SSe2Sn3 in Immm by r²SCAN -> volume of the conventional unit cell 316.3 Å³, number of atoms in the cell 12
CPb2 in Fm-3m by PET-OMAD-S (machine-learned potential) -> volume of the conventional unit cell 273.7 Å³, number of atoms in the cell 12, volume per atom 22.81 Å³
Fe2Co in Fmmm by PBE -> volume of the conventional unit cell 137.8 Å³, number of atoms in the cell 12
CaSn in Cmcm by PBEsol -> volume of the conventional unit cell (Z = 4) 234.7 Å³
Br4MgPb in P2/m by rVV10 -> volume of the conventional unit cell (Z = 1) 187.4 Å³
BaIr6ScSi4 in P6/mmm by PBEsol -> volume of the conventional unit cell (12 atoms) 196.3 Å³, volume per atom 16.36 Å³
hafnium trisulfide in Cmcm by r²SCAN+D3(BJ) -> volume of the conventional unit cell 330.4 Å³, number of atoms in the cell 16
Nb2Ru in I4/mmm by MACE-MPA-0 (machine-learned potential) -> volume of the conventional unit cell 99.66 Å³, number of formula units Z 2
gadolinium gallium garnet in Ia-3d by r²SCAN -> volume of the conventional unit cell 1896 Å³, number of atoms in the cell 160
cubic perovskite potassium trifluorozincate by HSE06+D3 -> volume of the conventional unit cell (5 atoms) 66.00 Å³
AlNaSe3SnTe in P1 by optB86b-vdW -> volume of the conventional unit cell 214.6 Å³, number of atoms in the cell 7
Ba2Pt4Sb3Zn in P-4m2 by r²SCAN -> volume of the conventional unit cell (10 atoms) 234.3 Å³